DFT results

crystal; symmetry; system; experiment; functional; remark; result
Be₃MgS₄; No. 121; -; -; r2SCAN meta-GGA; -; V/N 16.3 Å³/atom
Zr3Ru2NbN6; P3m1; -; -; r2SCAN meta-GGA; -; "ρ 8.233 g/cm3; mean nearest-neighbour distance 2.190 Å; lattice constant a 3.256 Å; c 14.34 Å; mean Ru-site bond distance (CN = 6) 2.170 Å"
In₀.₄₃Zn₀.₃₉Sn₀.₁₈O₁.₃₉₅ glass; -; -; -; r2SCAN+rVV10; a learned potential made the glass; "cv (harmonic, 100 K) 0.183 J/g·K; cv (harmonic, 150 K) 0.264 J/g·K; cv (harmonic, 200 K) 0.324 J/g·K; cv (harmonic, 250 K) 0.368 J/g·K; cv (harmonic, 300 K) 0.399 J/g·K; cv (harmonic, 400 K) 0.438 J/g·K"
Al₃Ca₂Si; No. 166; (0001) surface; -; r2SCAN meta-GGA; on (0001), N next to Al and Ca, H to Ca and Si; r2SCAN final-state (FS) energy of NH₃ split into neighbouring adsorbates -0.99 eV
SrMnRuP2; I-4m2; -; -; r2SCAN meta-GGA; -; maximum spin moment within an atomic sphere 2.98 Bohr magnetons
Sn₄RhMn; No. 97; -; -; r2SCAN meta-GGA; -; "Mn 3d orbital occupancy per atom 5.7; EF-referenced center of mass of the occupied Mn 3d partial DOS -2.91 eV; Rh 4d orbital occupancy per atom 8.5; EF-referenced center of mass of the occupied Rh 4d partial DOS -2.90 eV; Sn 5s orbital occupancy per atom 1.5; EF-referenced center of mass of the occupied Sn 5s partial DOS -7.30 eV"
V₂Ti₂Si₄As₃P; No. 107; -; -; PET-OMat-S (machine-learned potential); -; minimum optical phonon frequency ω_min at the Γ point (imaginary modes negative) 120.3 cm^-1
TiNbCrMnNi; P21/m; -; -; r2SCAN meta-GGA; -; V/N 13.8 Å³/atom
PuPbSr₂O₆; No. 14; -; -; r2SCAN meta-GGA; -; "nearest-neighbour bond length d(Pu–O) 2.05 Å; nearest-neighbour bond length d(Pb–O) 2.46 Å; nearest-neighbour bond length d(Sr–O) 2.48 Å"
Y2NiPtC; P4/mmm; -; -; MACE-MPA-0 (machine-learned potential); without LO-TO splitting; maximum zone-center phonon frequency (no LO-TO splitting) 831 cm^-1
Pd₄Pt₄WMo₂Cr; No. 25; -; -; MS1; doubtful: it includes the strain energy of another functional's geometry; ΔHf -0.28 eV/atom
CuGaSe₂(110)/ZnSiAs₂(110) interface; -; -; -; r2SCAN+rVV10 with HSE06 band edges; not checked against measurements; "VBM of CuGaSe₂ relative to ZnSiAs₂ -0.26 eV; CBM of CuGaSe₂ relative to ZnSiAs₂ -0.59 eV"
Nb8Fe; Fmmm; (133) surface; -; r2SCAN+rVV10; -; work function φ 4.58 eV
LaB₂O₄Cl; No. 2; -; -; HSE06 hybrid DFT; -; calculated Eg 6.66 eV
an amorphous solid of 37.5% Li, 12.5% P, 50.0% S by atoms; -; -; -; r2SCAN+rVV10; a learned potential made the glass; mass density 1.94 g/cm3
BiLa₄Sb₂N₂; No. 12; -; -; r2SCAN+rVV10; -; "unscreened plasma energy of the conduction electrons 2.25 eV; minimum unscreened ħω_p over polarizations 0.31 eV; energy of the lowest-lying plasmon 12.17 eV; solar absorptivity of the opaque material 60 %; daylight transmittance of a 10 nm film 33 %; spectral width of the hyperbolic regime 0.53 eV"
AgPd₂Mg₂Sc₅; No. 127; -; -; r2SCAN meta-GGA; -; V/N 21.6 Å³/atom
Zr₃ScN₄; No. 221; -; -; AM05; -; V/N 11.7 Å³/atom
Y4MgS5; I4/m; -; -; r2SCAN meta-GGA; -; "avg. Bader charge (Y) 1.72 e; avg. Bader charge (Mg) 1.71 e; avg. Bader charge (S) -1.72 e"
Cu₂HoSi₂; No. 139; -; -; r2SCAN meta-GGA; -; "reflectance dip wavelength 510 nm; reflectivity at the dip 44 %"
InAgY₄O; No. 63; -; -; r2SCAN meta-GGA; -; "absorptive part of the interband relative permittivity at 3 eV 6.9; absorptive part of the interband relative permittivity at 5 eV 4.8"
spinel-type potassium tetracyanomercurate; -; -; formation enthalpy = -32.2 kJ/mol; rVV10; -; ΔHf 0.01 eV/atom
CuCaRbH₄; No. 11; -; -; r2SCAN meta-GGA; -; "electron DOS mass mde 1.6 m₀; conduction band effective density of states Nc at 300 K 5.3e+19 per cm³; energy distance from the lowest conduction band to the next 0.21 eV; mh 2.6 m₀; effective hole mass for density of states calculations 4.6 m₀; effective density of states in the valence band at 300 K 2.5e+20 per cm³"
Cu₂BiLaO₂Se₂; No. 99; fluorine-for-selenium substitution, at (0.5, 0.5, 0.82) on the 1b Wyckoff position; -; HSE06 hybrid DFT; -; "transition level ε(+/0) measured from the VBM 1.01 eV; transition level ε(+/0) measured down from the CBM 0.00 eV"
CuRh₅; No. 8; -; -; r2SCAN meta-GGA; -; "ρλ figure of merit along the worst transport axis 12.0 ×10⁻¹⁶ Ω m²; transport spin polarization 3 %"
HgCu₂Zr; No. 225; lattice fixed to that of ZrCu₂Zn; -; DFT (PBEsol); without LO-TO splitting; maximum zone-center phonon frequency (no LO-TO splitting) 238 cm^-1
ZnNi₁₂Hf₃; No. 123; -; -; r2SCAN meta-GGA; -; "PDOS(EF) of hafnium 5d orbitals per eV per atom of Hf 0.11; PDOS(EF) of nickel 3d orbitals per eV per atom of Ni 0.25; PDOS(EF) of zinc 3d orbitals per eV per atom of Zn 0.011"
Pt₂Ta; No. 63; (001) surface, d_slab = 4.7 Å; -; r2SCAN meta-GGA; -; density of electronic states g(E) within roughly 0.2 eV on either side of the Fermi level 0.647 states/eV per atom
GaRh₅Sc₂; No. 55; -; -; r2SCAN meta-GGA; -; "unscreened plasma energy of the conduction electrons 3.13 eV; minimum unscreened ħω_p over polarizations 2.97 eV; energy of the lowest-lying plasmon 11.20 eV; solar absorptivity of the opaque material 41 %; daylight transmittance of a 10 nm film 22 %; spectral width of the hyperbolic regime 0.00 eV"
W₈Ge₂GaSi₁₃; No. 8; middle dopant pair; -; mBEEF; -; density of electronic states g(E) within roughly 0.4 eV on either side of the Fermi level 0.195 states/eV per atom
AlBa₂Te₃O₁₂; No. 166; -; -; r2SCAN meta-GGA; -; "Ba 5p orbital occupancy per atom 6.0; EF-referenced center of mass of the occupied Ba 5p partial DOS -14.72 eV; Al 3p orbital occupancy per atom 0.6; EF-referenced center of mass of the occupied Al 3p partial DOS -6.97 eV; Te 5s orbital occupancy per atom 0.9; EF-referenced center of mass of the occupied Te 5s partial DOS -11.98 eV"
RhHg2; P4/mmm; -; -; r2SCAN meta-GGA; -; "rms vibrational amplitude of rhodium along a single axis at T = 0 K 0.036 Å; rms vibrational amplitude of mercury along a single axis at T = 0 K 0.036 Å"